Computed values

| Compound | Symmetry | Case | Theory | Result | expt. |
|---|---|---|---|---|---|
| Ta₂VRu | #123 | - | r2SCAN | mean Bader basin volume (Ta) 15.9 Å³; mean Bader basin volume (V) 11.8 Å³; mean Bader basin volume (Ru) 18.6 Å³ | - |
| elpasolite Rb₂NaCrF₆ | - | - | r2SCAN+U shifted to the HSE06 gap | refractive index at long wavelengths 1.48; electronic permittivity 2.18; refractive index at 589 nm 1.48; Abbe number 87; onset of direct absorption at 1 per μm 8.43 eV; calculated onset above band gap 2.59 eV | - |
| WNi3Ga2 | P4/mmm | - | PBEsol | phonon-limited resistivity at 300 K 14.5 μΩ cm | - |
| ZnInAlSe₄ | #82 | - | HSE06 | electronic permittivity 6.08; refractive index 2.47; birefringence 0.031; reflectance below the gap 0.179; electronic polarisability 26.5 Å³ per formula unit | - |
| MgCr2O4 | Fd-3m | - | HSEsol | spin moment of Cr 2.43 μB | ordered moment 2.63 μB (for Cr, 4.2 K) |
| Y₃Ir₂In₃ | #189 | - | r2SCAN | colour CIELAB (L*) 80; colour CIELAB (a*) 0.00; colour CIELAB (b*) 6; colour CIELAB (C*) 6 | - |
| Sr₂ScSb₂ | #72 | - | r2SCAN+rVV10 | sizes of spin moments (with spin-orbit coupling, Sc) 0.55 μB | - |
| Zr2CoP | P21/m | (001) surface, ending in Zr over P | r2SCAN | moment within spheres of topmost atoms (Co) 0.01 μB | - |